Simulation summary

ZrTi3Se8 [R-3m, no. 166] by DFT-HSE06 -> calculated band gap 0.1 eV